Computed values

Task: estimate the r²SCAN result for tetragonal RbCdIn6 (P4/mmm).
Answer: unit cell volume (8 atoms) 238.5 Å³